DFT-PBEsol run on hexagonal HfN [P63/mmc] finished: cell volume = 45.85 Å³, number of atoms in the cell = 4
DFT-PBEsol run on orthorhombic Sc4Sb3Se [Pmm2] finished: cell volume = 190.6 Å³, number of formula units Z = 1
DFT-PBEsol run on orthorhombic WMoRhPt [Pmmm] finished: volume of the unit cell = 58.66 Å³, number of formula units Z = 1
MACE-MPA-0+D3(BJ) (machine-learned potential) run on tetragonal ZrO2 [P42/nmc] finished: unit cell volume (6 atoms) = 69.18 Å³, volume per atom = 11.53 Å³
DFT-r2SCAN run on tetragonal CdPd5AlGa [I4mm] finished: unit cell volume (Z = 2) = 241.7 Å³
r2SCAN+rVV10 run on monoclinic Tl4ScCl7 [C2/m] finished: volume of the conventional unit cell = 704.9 Å³, number of atoms in the cell = 24
DFT-r2SCAN run on Mg5CuSn3 [P3m1] finished: conventional cell volume = 219.6 Å³, number of formula units Z = 1
optB88-vdW run on PbCl2-type ThS2 [Pnma] finished: volume of the conventional unit cell (Z = 4) = 271.7 Å³